Computed values

## monoclinic VOF (space group P2$_{1}$/m)
r²SCAN+U results
modulus of rigidity (G): 49 GPa
E-modulus: 129 GPa

## orthorhombic InPt$_{3}$Pd$_{2}$ (space group Fddd)
DFT (r2SCAN) results
modulus of rigidity (G): 60.6 GPa
E-modulus: 166 GPa
Poisson's ratio (μ): 0.37
crystal density: 16 g/cm³
bulk modulus: 208 GPa
universal anisotropic index: 0.63